Computed values

* Ca2 P2 Zn1 (P21/c): r2SCAN gap slope with pressure -27.5 meV/GPa, calculated gap slope with log volume 1.63 eV, calculated least direct gap slope with log volume 1.63 eV, hydrostatic bulk modulus 59.3 GPa